{"formula": "TiWSi2", "sg": "Pmm2, #25", "xc": "DFT (r2SCAN)", "unit cell volume (4 atoms) [Å³]": 58.22}
{"formula": "Ba2SrV2O8", "sg": "R-3m, #166", "xc": "PET-MAD-S 1.6+D3(BJ) (machine-learned potential)", "cell volume V (hexagonal axes) [Å³]": 591.6, "number of atoms in the cell": 39}
{"formula": "YbIn", "sg": "Pm-3m", "xc": "DFT (r2SCAN)", "unit cell volume [Å³]": 53.66, "number of formula units Z": 1}
{"formula": "Li2ThCd", "sg": "Fm-3m, #225", "xc": "DFT (r2SCAN)", "unit cell volume [Å³]": 341.9, "number of formula units Z": 4}
{"formula": "Gd6TeO12", "sg": "R-3, #148", "xc": "DFT-PBEsol", "cell volume V (hexagonal axes) [Å³]": 794.6, "number of atoms in the cell": 57}
{"formula": "MnCoP", "sg": "Pnma", "xc": "DFT-PBEsol", "unit-cell volume [Å³]": 129.8, "number of atoms in the cell": 12, "volume per atom [Å³]": 10.82}
{"formula": "Hg2AsBr", "sg": "P3m1, #156", "xc": "PET-MAD-S 1.6 (machine-learned potential)", "unit cell volume (Z = 1) [Å³]": 127.9, "volume per atom [Å³]": 31.97}
{"formula": "HfTi2CN2", "sg": "P3m1, #156", "xc": "DFT-PBE", "unit cell volume (6 atoms) [Å³]": 63.93}
{"formula": "SrCuF4", "sg": "I4/mcm, #140", "xc": "DFT-PBEsol", "cell volume (Z = 4) [Å³]": 337.8}
{"formula": "TaTe2", "sg": "Pa-3", "xc": "PBE+D3(BJ)", "cell volume V (Z = 4) [Å³]": 313.7}
{"formula": "Ca5Tl2Bi6", "sg": "Pbam, #55", "xc": "r2SCAN+rVV10", "cell volume [Å³]": 823.2, "number of atoms in the cell": 26, "volume per atom [Å³]": 31.66}
{"formula": "sodium hexafluorogallate", "sg": "Fm-3m, #225", "xc": "DFT-PBEsol", "cell volume V [Å³]": 532.8, "number of atoms in the cell": 40}
{"formula": "TiW4C5", "sg": "R3m, #160", "xc": "DFT (r2SCAN)", "unit cell volume (hexagonal axes, 30 atoms) [Å³]": 307.2, "volume per atom [Å³]": 10.24}
{"formula": "Ag3TeI", "sg": "R3", "xc": "r2SCAN+rVV10", "unit cell volume (hexagonal axes, 15 atoms) [Å³]": 393.4}
{"formula": "Fe5Ge", "sg": "P-3m1, #164", "xc": "DFT (r2SCAN)", "cell volume (Z = 1) [Å³]": 71.82}
{"formula": "orthorhombic calcium metagermanate perovskite", "xc": "DFT (r2SCAN)", "cell volume (20 atoms) [Å³]": 207.2}